First-principles data

CaGe₂P₂ (space group R3̄m), (0001) in-plane biaxial strain of -0.8% by PET-MAD-S 1.6 (machine-learned potential) → V/N 20.4 Å^3/atom
PdSr₂Sb₂ (space group C2/m), (010) slab, outermost layer PdSr2Sb2, subsurface PdSr2Sb2 by r²SCAN+rVV10 → displacement of surface palladium atoms away from the middle of the slab -0.32 angstrom
ScCuBaTeSe₂ (space group Cmcm) by r²SCAN+rVV10 → calculated density 5.64 g/cc, energy relative to competing phases 40 meV/atom, crystal binding energy relative to isolated atoms 4.66 eV per atom
CrBaP₂O₇ (space group P1̄), (010) slab, outermost layer 2 O, subsurface Cr by r²SCAN+U → directionally averaged tensile surface stress 0.6 N/m
LaInWO6 (space group P-31c) by r²SCAN → electron Fröhlich coupling constant 2.96, polaronic binding energy of a conduction electron 188 meV, electron polaron mass 1.6 m₀, Fröhlich coupling constant α for holes 5.48, hole polaron stabilization energy 371 meV, mean LO phonon frequency ω_LO 62 meV
Co₃CrSc₂ (space group P6₃/mmc) by r²SCAN → magnetic moment at the Co site 1.54 Bohr magnetons
strontium orthostannate (space group P4₂/ncm) by r²SCAN → peak center of the strongest Raman line 573 1/cm, area percentage of the strongest Raman peak 59, scattering efficiency of the strongest Raman line 120 ×10⁻⁹ per cm per sr, Raman efficiency (total) 200 ×10⁻⁹ per cm per sr, average electronic contribution to the dielectric constant 3.63
Rb3Sc2CrS6 (space group C2/m) by r²SCAN → electric field gradient (EFG) V_zz at scandium nuclei 1.08 ×10²¹ V/m², asymmetry parameter of the electric field gradient at Sc 0.05, Sc quadrupolar coupling magnitude 5.74 MHz, highest Sc NQR frequency 1.23 MHz, electric field gradient (EFG) V_zz at chromium nuclei -0.31 ×10²¹ V/m², asymmetry parameter of the electric field gradient at Cr 0.63
V₂O₃F (space group Amm2) by r²SCAN+U → electron effective mass 4.10 m₀
KZnBr₃·2H₂O (space group P2₁/c) by r²SCAN → ΔE_f -1.24 eV per atom
ordered Hf₀.₅Zr₀.₅O₂ (space group Cmmm), Ge_Zr defect by HSE → (2+/+) thermodynamic transition level above the valence band edge 0.30 eV, (2+/+) thermodynamic transition level below the conduction band edge 5.00 eV, (+/0) thermodynamic transition level above the valence band edge 0.50 eV, (+/0) thermodynamic transition level below the conduction band edge 4.81 eV, (0/2-) thermodynamic transition level above the valence band edge 3.84 eV, (0/2-) thermodynamic transition level below the conduction band edge 1.46 eV
Zn₂MgSeTe₂ (space group P3m1), under uniaxial strain of +2.4% in the [0001] direction by GGA-PBEsol → lowest ω_opt(Γ) (< 0 if imaginary) 37.82 1/cm, orientation-averaged phonon thermal conductivity at room temperature 6.377 W m⁻¹ K⁻¹, lattice thermal conductivity perpendicular to the c axis at room temperature 6.641 W m⁻¹ K⁻¹, lattice thermal conductivity in the c direction at room temperature 5.850 W m⁻¹ K⁻¹, mean κ_lat of the monoisotopic crystal at room temperature 6.593 W m⁻¹ K⁻¹
WTa₃ (space group Cmcm), (001) slab, outermost layer WTa3, subsurface WTa3 by r²SCAN → specific surface energy 2.82 J/m²
SnZr₂Ca₃N₆ (space group C2/m) by r²SCAN → 1D u_rms(Ca) at 298 K 0.067 angstrom, 1D u_rms(Zr) at 298 K 0.064 angstrom, 1D u_rms(Sn) at 298 K 0.062 angstrom, 1D u_rms(N) at 298 K 0.068 angstrom
Sr₂Sb₂O₂S₃ (space group C2/m), hole carriers by r²SCAN + spin-orbit coupling → maximum PF/τ at room temperature 8.7 ×10¹⁰ W/(m K² s), maximum PF/τ at 600 K 28 ×10¹⁰ W/(m K² s), maximum PF/τ at 900 K 48 ×10¹⁰ W/(m K² s)
antiperovskite lithium oxybromide by HSE → calculated smallest direct gap 5.88 eV
Zr₁₄.₂Hf₁₂.₈La₇.₆O₆₅.₄ glass by r²SCAN+rVV10 (remark: a learned potential made the glass) → Cahill minimum lattice thermal conductivity at room temperature 0.89 W m⁻¹ K⁻¹, high-temperature limit of the Cahill-Pohl minimum thermal conductivity 0.98 W m⁻¹ K⁻¹, v_L 4.92 km s⁻¹, transverse acoustic velocity 2.55 km s⁻¹
NaPuCl6 (space group Fm-3m) by r²SCAN+U → Pu–Cl nearest-neighbor distance 2.51 angstrom, Na–Cl nearest-neighbor distance 2.81 angstrom
Ag2InBS4 (space group I-4) by r²SCAN+rVV10 → V/N 19.9 Å^3/atom
VO(SO4) (space group P-1) by r²SCAN+U → saturation magnetic polarisation J_s 0.13 T
LaHfGe3 (space group P63/mmc) by GGA-PBEsol → lowest ω_opt(Γ) (< 0 if imaginary) 77.04 1/cm
BaTeS₂ (space group Imm2) by r²SCAN+rVV10 → average net Bader charge per Ba atom 1.48 e, average net Bader charge per Te atom 0.35 e, average net Bader charge per S atom -0.92 e
In₃TlP₄ (space group I4̄2m), (100) slab by r²SCAN+rVV10 → specific surface energy 0.79 J/m²
V₃Mg₂O₈ (space group P6₃mc), constrained to the Mg₂Mo₃O₈ lattice by HISS → net magnetic moment μ 0.23 Bohr magnetons per atom